Calculated properties

## orthorhombic Hf1 N4 Ta1 V2 (No. 25)
optPBE-vdW results
volume of the unit cell: 81.98 Å³
number of atoms in the cell: 8

## rhombohedral Al1 Ga3 N1 P3 (No. 160)
PET-MAD-S 1.6 (machine-learned potential) results
conventional cell volume (hexagonal axes): 431.8 Å³
number of formula units Z: 3